| Crystal | Space group | Functional | Result |
|---|---|---|---|
| MnAl4 | Im-3m | PET-OMat-S (machine-learned potential) | cell volume 176.8 Å³; number of atoms in the cell 10 |
| Tl2HgSnTe4 | I-42m | DFT (r2SCAN) | unit cell volume 542.6 Å³; number of atoms in the cell 16; volume per atom 33.91 Å³ |